First-principles data

At the DFT (PBEsol) level, Au2S (space group P21/m) shows a mean first-shell distance at the Au site of 2.485 angstrom.